First-principles data

## InNaSb (P1, No. 1), point defect Sn_Sb (8-fold site), 1 in 12
HSE06 results
calculated gap between filled and empty levels: 0.000 eV

## AsDySe (Pnma, No. 62)
r²SCAN results
field gradient Vzz (As): -32.0 ×10²¹ V/m²
field gradient's asymmetry (As): 0.20
quadrupole coupling size (As): 240 MHz
highest NQR line (As): 121 MHz
field gradient Vzz (Se): -4.04 ×10²¹ V/m²
field gradient's asymmetry (Se): 0.32

## CoInSn (F-43m, No. 216)
HSE06 results
calculated band gap: 0.00 eV

## ordered MgSiAs0.5P1.5 (C2, No. 5)
r²SCAN results
calculated least direct gap: 1.57 eV

## AgCuGa2Se4 (I-4, No. 82)
r²SCAN results
elastic constant (C16): 0.6 GPa

## ScCoC (P42/mmc)
r²SCAN results
volume: 13.0 Å³ per atom

## NiCu4Zn5 (P4/mmm)
r²SCAN results
elastic constant (C11): 156 GPa
elastic constant (C12): 128 GPa
elastic constant (C13): 140 GPa
elastic constant (C33): 140 GPa
elastic constant (C44): 105 GPa
elastic constant (C66): 89.6 GPa

## Cs2AlVTe4 (C2)
PBEsol+SOC results
remark: doubtful: it includes the strain energy of another functional's geometry
energy of mixing from CsVTe2 and CsAlTe2 in the C2/c structure: 36.17 meV/atom

## Au4Ga2ScTi (P4/mmm, No. 123)
r²SCAN results
states at Fermi level with spin-orbit coupling: 0.31 per eV per atom

## Ag6Ge2O7 (P2_1, No. 4)
PBEsol results
calculated band gap: 0.00 eV

## Co2Ir (C2/m, No. 12)
r2SCAN+SOC results
magnetic anisotropy constant: 15.7 MJ/m³
magnetic anisotropy energy: 1.8 meV per magnetic atom
magnetic anisotropy field: 26 T
magnetic hardness parameter: 2.91
bound on the energy product: 465 kJ/m³
spin magnetisation: 1.53 T

## Ca4F4SSe (C2/m, No. 12)
LDA (VWN) results
calculated smallest direct gap: 2.876 eV

## cubic gadolinium oxide (110) with a cubic LuMg(110) overlayer
r2SCAN+rVV10 results
remark: this method failed a lab check: work of separation
work of separation: 2.00 J/m²

## Mo2S2Sb (P2_1/m, No. 11)
r²SCAN results
states at Fermi level with spin-orbit coupling: 0.36 per eV per atom

## ordered Mg0.5Zn0.5Te0.5Se0.5 (R3m, No. 160), point defect Va_Zn
r2SCAN+rVV10 with HSE06 band edges results
remark: further charges may be stable
transition level above valence band (-1/-2): 1.14 eV
transition level below conduction band (-1/-2): 1.40 eV

## Ca4Au3Si (Pmm2)
r²SCAN results
absorption of a small sphere in water (400 to 700 nm): 29 μm²/μm³
absorption of a small sphere in water (700 to 1350 nm): 8.6 μm²/μm³